With r²SCAN, we obtain for tetragonal intermetallic Nb₃VMn₄ (space group P4/mmm, no. 123) a computed VBM–CBM gap of 0.00 eV.